Calculated properties

At the HSE06 + spin-orbit coupling level, electrons in the conduction band of hexagonal SrZnOSe in P6₃mc shows a peak thermoelectric power factor per relaxation time at 300 K of 2.1 ×10¹⁰ W/(m K² s), a peak thermoelectric power factor per relaxation time at 600 K of 5.7 ×10¹⁰ W/(m K² s) and a peak thermoelectric power factor per relaxation time at 900 K of 12 ×10¹⁰ W/(m K² s).

At the r²SCAN + spin-orbit coupling level, holes in CaCuScSeS2 in Cmcm (remark: The undoped crystal's own electrons and holes change the coefficient by 10 μV/K or more up to 10¹⁸ per cm³ at 900 K, and the second set's often at heavier doping and lower temperature too. Those values hang on the gap, and on giving electrons and holes the same relaxation time. r2SCAN usually makes a gap too narrow. HSE06 gives these bands a gap of 1.64 eV) shows a peak thermoelectric power factor per relaxation time at 300 K of 11 ×10¹⁰ W/(m K² s), a peak thermoelectric power factor per relaxation time at 600 K of 29 ×10¹⁰ W/(m K² s) and a peak thermoelectric power factor per relaxation time at 900 K of 42 ×10¹⁰ W/(m K² s).

At the r²SCAN + spin-orbit coupling level, holes in B2 ZrZn (remark: The undoped crystal's own electrons and holes change the coefficient by 10 μV/K or more up to 10²¹ per cm³ at 300 K, up to 10²¹ at 600 K and up to 10²¹ at 900 K, and the second set's often at heavier doping and lower temperature too. Those values hang on the overlap, and on giving electrons and holes the same relaxation time. HSE06 gives these bands no gap) shows a peak thermoelectric power factor per relaxation time at 300 K of 14 ×10¹⁰ W/(m K² s), a peak thermoelectric power factor per relaxation time at 600 K of 29 ×10¹⁰ W/(m K² s) and a peak thermoelectric power factor per relaxation time at 900 K of 23 ×10¹⁰ W/(m K² s).

At the HSE06 + spin-orbit coupling level, electrons in the conduction band of tetragonal MgCdZn₂Te₄ in I-42m shows a peak thermoelectric power factor per relaxation time at 300 K of 3.0 ×10¹⁰ W/(m K² s), a peak thermoelectric power factor per relaxation time at 600 K of 11 ×10¹⁰ W/(m K² s) and a peak thermoelectric power factor per relaxation time at 900 K of 24 ×10¹⁰ W/(m K² s).

At the HSE06 + spin-orbit coupling level, electrons in the conduction band of monoclinic CaMo₂O₇ in P2₁ (remark: The electrons are so heavy that they may hop rather than move in bands, which the calculation assumes) shows a peak thermoelectric power factor per relaxation time at 300 K of 4.0 ×10¹⁰ W/(m K² s), a peak thermoelectric power factor per relaxation time at 600 K of 3.8 ×10¹⁰ W/(m K² s) and a peak thermoelectric power factor per relaxation time at 900 K of 3.3 ×10¹⁰ W/(m K² s).

According to r²SCAN + spin-orbit coupling, holes in tetragonal Ni₂W(CN)₈ in I4/mcm (remark: The undoped crystal's own electrons and holes change the coefficient by 10 μV/K or more up to 10¹⁸ per cm³ at 900 K, and the second set's often at heavier doping and lower temperature too. Those values hang on the gap, and on giving electrons and holes the same relaxation time. r2SCAN usually makes a gap too narrow) has a peak thermoelectric power factor per relaxation time at 300 K of 4.2 ×10¹⁰ W/(m K² s).

According to HSE06 + spin-orbit coupling, holes in monoclinic SrSnSiS₄ in P2₁/m has a peak thermoelectric power factor per relaxation time at 300 K of 8.5 ×10¹⁰ W/(m K² s), a peak thermoelectric power factor per relaxation time at 600 K of 21 ×10¹⁰ W/(m K² s) and a peak thermoelectric power factor per relaxation time at 900 K of 28 ×10¹⁰ W/(m K² s).

According to HSE06 + spin-orbit coupling, holes in BaMg2Si2O7 in C2/c (remark: The holes are so heavy that they may hop rather than move in bands, which the calculation assumes) has a peak thermoelectric power factor per relaxation time at 300 K of 4.1 ×10¹⁰ W/(m K² s).

At the r²SCAN + spin-orbit coupling level, holes in monoclinic Ag₂HgSiTe₃Se in Cm (remark: The undoped crystal's own electrons and holes change the coefficient by 10 μV/K or more up to 10¹⁸ per cm³ at 600 K and up to 10¹⁹ at 900 K, and the second set's often at heavier doping and lower temperature too. Those values, of which some even have their sign reversed, hang on the gap, and on giving electrons and holes the same relaxation time. r2SCAN usually makes a gap too narrow. HSE06 gives these bands a gap of 0.83 eV) shows a peak relaxation-time-normalized power factor at 300 K with S at least 100 μV K⁻¹ in absolute value of 3.6 ×10¹⁰ W/(m K² s) and a peak relaxation-time-normalized power factor at 600 K with S at least 100 μV K⁻¹ in absolute value of 22 ×10¹⁰ W/(m K² s).

According to r²SCAN + spin-orbit coupling, electrons in the conduction band of monoclinic SrBi₂F₈ in C2/m has a peak thermoelectric power factor per relaxation time at 300 K of 12 ×10¹⁰ W/(m K² s), a peak thermoelectric power factor per relaxation time at 600 K of 18 ×10¹⁰ W/(m K² s) and a peak thermoelectric power factor per relaxation time at 900 K of 20 ×10¹⁰ W/(m K² s).

According to r²SCAN + spin-orbit coupling, electrons in the conduction band of stibnite Sb₂S₃ has a peak thermoelectric power factor per relaxation time at 300 K of 12 ×10¹⁰ W/(m K² s), a peak thermoelectric power factor per relaxation time at 600 K of 22 ×10¹⁰ W/(m K² s) and a peak thermoelectric power factor per relaxation time at 900 K of 30 ×10¹⁰ W/(m K² s).

At the HSE06 level, electrons in KPrO2 in R-3m shows a peak thermoelectric power factor per relaxation time at 300 K of 11 ×10¹⁰ W/(m K² s), a peak thermoelectric power factor per relaxation time at 600 K of 32 ×10¹⁰ W/(m K² s) and a peak thermoelectric power factor per relaxation time at 900 K of 60 ×10¹⁰ W/(m K² s).